DFT results

When Cd₂O₄Si [#70] is calculated with r²SCAN, the EFG Vzz (Cd) is -13.0 ×10²¹ V/m², the cadmium electric field gradient (EFG) asymmetry parameter is 0.58, the EFG Vzz (Si) is 1.30 ×10²¹ V/m², the silicon electric field gradient (EFG) asymmetry parameter is 0.87, the EFG Vzz (O) is -4.45 ×10²¹ V/m² and the oxygen electric field gradient (EFG) asymmetry parameter is 0.54.
When Zr9In2Sn [P4/mmm] is calculated with r²SCAN, the nearest-neighbour Zr–Sn distance is 3.15 Å, the NN Zr–Zr separation is 3.15 Å and the nearest-neighbour Zr–In distance is 3.16 Å.
When rhombohedral BiI3 [R-3] is calculated with OFR2, the calculated band gap is 2.57 eV. Measurements on it find a band gap of 1.7 eV.
We ran r²SCAN on Cu2HgSiS4 [Pc] (+4.5% shear strain between [001] and [010]) (remark: without LO-TO splitting) and found that its highest Γ-point phonon frequency is 511 1/cm.
We ran r2SCAN+U shifted to the HSE06 gap on KFeAlF6 [C2/c] and found that its n∞ is 1.38, its optical dielectric constant is 1.91, its index of refraction at 589 nm is 1.39, its zero-frequency electronic birefringence Δn(0) is 0.003, its Δn(589 nm) is 0.003 and its Abbe number is 94.
We ran r2SCAN+rVV10 on Bi₂CoHo₆ [#189] (remark: metallic, and in good metals electrons carry most of the heat) and found that its ratio of bulk to shear moduli (K/G) is 2.10, its speed of longitudinal sound waves is 3.21 km s⁻¹, its shear sound velocity is 1.73 km s⁻¹, its average sound velocity is 1.93 km s⁻¹, its θ_Debye is 192 K and its minimum lattice thermal conductivity is 0.42 W/(m·K).
When Ag₂Ga₂STe₃ [#5] is calculated with r2SCAN+rVV10, the calculated band gap is 0.94 eV.
We ran r²SCAN on B₂CPt₂Y [#139] and found that its modulus of rigidity (G) is 89 GPa and its elastic modulus (E) is 236 GPa.
We ran HSE06+D3(BJ) on Hf₅S₆Se₄ [#12] and found that its electron band mass is 0.57 m_0.
We ran LDA on AlGa₂Ni₄Y [#166] and found that its DOS within ~0.2 eV of EF is 0.481 states/eV per atom.
When Ag₂Ca₂IrO₆ [#12] is calculated with r²SCAN, the nearest-neighbour Ir–O distance is 1.89 Å, the nearest-neighbour Ag–O distance is 2.07 Å and the nearest-neighbour Ca–O distance is 2.32 Å.
When Br₈PmTa [#2] is calculated with r2SCAN+rVV10, the atomic volume is 32.3 Å3/atom.
When RuS₂ [#58] is calculated with HSE06, the calculated band gap is 1.74 eV. Measurements on RuS2 (laurite, Pa-3) find a band gap of 1.4 eV (approximate value).
When Y2AlC [R-3m] is calculated with LDA, the DOS within ~0.2 eV of EF is 0.770 states/eV per atom and the mean magnitude of the group velocity on the Fermi surface is 2.885 10⁵ m/s.
When a substitutional C impurity at the P site (C_P) in Li₄P₂Sr [#166] (in the growth that favours it most) is calculated with r2SCAN with HSE06 band edges, the defect formation energy of the +1 charge state for EF at the valence band edge is 2.07 eV, the defect formation energy of the 0 charge state for EF at the valence band edge is 2.40 eV and the defect formation energy of the -1 charge state for EF at the valence band edge is 3.38 eV.
When CrPa₈S₁₇ [#12] is calculated with r²SCAN, the magnetization is 0.24 T and the Fermi-level spin polarization is 100 %.
We ran r2SCAN with HSE06 band edges on a substitutional La impurity at the Sr site (La_Sr) in Ruddlesden-Popper HfO₄Sr₂ [#139] (in the growth that favours it most) (remark: further charges may be stable; The perfect crystal gains by a distortion that a defect or a carrier set off in another calculation, so it is probably unstable at 0 K, and these numbers are for the undistorted form) and found that its defect formation energy of the +1 charge state for EF at the valence band edge is -4.09 eV.
We ran r²SCAN on F₇TiY [#14] and found that its effective hole mass parallel to b is 9.1 m_0.
When RhSn₂ [#225] is calculated with PET-MAD-S 1.6 (machine-learned potential), the Hill-averaged shear modulus GH is 32.71 GPa, the VRH Young's modulus is 88.33 GPa, the C11 is 144.0 GPa, the C12 is 75.42 GPa, the C44 is 31.69 GPa and the Poisson's ratio νH in the Hill approximation is 0.350.
When ZnAlMoO4 [Cmcm] is calculated with r2SCAN+U shifted to the HSE06 gap, the a-axis refractive index at 589 nm is 2.01, the index of refraction for b-polarized light (589 nm) is 2.06 and the refractive index n in the crystallographic c direction at λ = 589 nm is 2.09.
When As₅La₂Li₉ [#186] is calculated with r²SCAN, the net spin moment is 0.00 μ_B/atom.
We ran r²SCAN on CoFS [#10] (at 600 K) and found that its κL ∥ a (within one 100 nm grain) is 2.8 W/(m·K), its lattice thermal conductivity along the b axis within a single 100 nm grain is 5.2 W/(m·K) and its c-axis lattice thermal conductivity of a single 100 nm grain is 1.9 W/(m·K).
We ran r2SCAN+rVV10 on GaH₈N₄Rb [#85] and found that its E(VB) − E(VB−1) is 0.00 eV.
When Ca2Rh2In3Sn [Cm] is calculated with r²SCAN, the N(EF) is 0.48 per eV per atom.
When Ba₃In₄Y [#123] is calculated with r²SCAN, the Fermi-level DOS projected onto Ba 5d orbitals (per eV per Ba atom) is 0.47, the Fermi-level DOS projected onto Y 4d orbitals (per eV per Y atom) is 0.90, the Fermi-level DOS projected onto In 5s orbitals (per eV per In atom) is 0.043 and the Fermi-level DOS projected onto In 5p orbitals (per eV per In atom) is 0.54.
We ran GGA-PBEsol on Ce₅CoLaSn₂ [#38] and found that its DOS within ~0.4 eV of EF is 3.540 states/eV per atom, its degree of spin polarisation around EF is 9.12 % and its largest local spin magnetic moment μ_spin is 0.310 μB.
When CaO₆RuSn [#163] is calculated with r²SCAN (remark: metallic, and in good metals electrons carry most of the heat), the ratio of bulk to shear moduli (K/G) is 2.24, the speed of longitudinal sound waves is 5.80 km s⁻¹, the shear sound velocity is 3.07 km s⁻¹, the average sound velocity is 3.43 km s⁻¹, the θ_Debye is 433 K and the minimum lattice thermal conductivity is 1.2 W/(m·K).
We ran r²SCAN on Hf₃TaZn₂ [#123] and found that its plasma frequency ωp is 4.14 eV, its vF,rms is 4.13 ×10⁵ m/s, its ρ·λ is 12.5 ×10⁻¹⁶ Ω m², its lowest Drude plasma frequency is 1.64 eV, its largest intraband plasma frequency is 4.94 eV and its ρ0λ along the best axis is 8.98 ×10⁻¹⁶ Ω m².
When AgBr₆Tl₂Y [#14] is calculated with r2SCAN+rVV10, the calculated minimum direct band gap with spin-orbit coupling is 3.40 eV.
When Ga3B4P7 [I-4m2] is calculated with GGA-PBEsol, the bulk modulus B is 124 GPa.
When MgV2Rh3 [P4/mmm] is calculated with r²SCAN, the unscreened Drude plasma frequency ħω_p is 4.22 eV, the minimum unscreened ħω_p over polarizations is 3.78 eV, the first (lowest) plasmon energy is 10.56 eV, the plasmonic quality factor −ε1/ε2 at 633 nm is 0.11, the solar absorptance αs (opaque) is 36 % and the T_vis of a 10 nm film is 16 %.
We ran r²SCAN on O₄SnZn₂ [#91] and found that its m*_DOS (electrons) is 0.24 m_0, its effective density of states in the conduction band at 300 K is 3e+18 cm^-3, its energy distance from the lowest conduction band to the next is 2.93 eV, its hole effective mass mh* is 3.4 m_0, its density-of-states mass md* for holes is 11 m_0 and its effective density of states in the valence band at 300 K is 8.8e+20 cm^-3.